DFT results

L10 PtCo by r2SCAN → formation energy -0.1 eV per atom
Fe5Na3O9 (C2/c, monoclinic) by r2SCAN+U+rVV10 → formation energy -1.7 eV per atom
AlAsSe (P21/m) by r2SCAN+D3(BJ) → formation energy -0.6 eV per atom
CsPbTlCl6 (P312) by PET-OMAD-S (machine-learned potential) → formation energy -1.2 eV per atom
Zr2HfSe6 (P-31m, trigonal) by r2SCAN+rVV10 → formation energy -1.6 eV per atom
BiIn2AgI6 (R3, rhombohedral) by AM05 → formation energy -0.6 eV per atom
Al3Cu2Rh (P-3m1, trigonal) by BLYP → formation energy -0.5 eV per atom
InTaO3 (Fd-3m) by r2SCANh → formation energy -2.4 eV per atom